First-principles data

We ran DFT-r2SCAN on MnNi₄Zn₃ (space group R3̄m) and found that its conventional cell volume (hexagonal axes, Z = 3) is 282.0 Å³ and its volume per atom is 11.75 Å³.

We ran DFT-PBE on Sr₂SiCO₆ (space group R32) and found that its unit cell volume (hexagonal axes) is 475.3 Å³ and its number of atoms in the cell is 30.

When Ti₄N₃ (space group I4/mmm) is calculated with LAK, the unit cell volume is 155.3 Å³ and the number of formula units Z is 2.

We ran r2SCAN+rVV10 on orthorhombic CsCu₅S₃ and found that its conventional cell volume is 327.4 Å³ and its number of atoms in the cell is 18.

We ran DFT (LDA) on CdSnO2 (space group P4mm) (remark: doubtful: it relaxed to a cell whose proportions differ from the given one's by over 8%) and found that its cell volume V (Z = 1) is 63.18 Å³.

We ran DFT-r2SCAN on Au₂In₂SnBi (space group Cm) and found that its unit cell volume (Z = 2) is 306.3 Å³.

We ran DFT-r2SCAN on RuPt₂P₆ (space group P3̄1m) and found that its unit cell volume is 144.4 Å³ and its number of atoms in the cell is 9.

We ran DFT-PBE on Tm₄Nb₂O₁₁ (space group P1) and found that its unit cell volume (Z = 1) is 208.1 Å³ and its volume per atom is 12.24 Å³.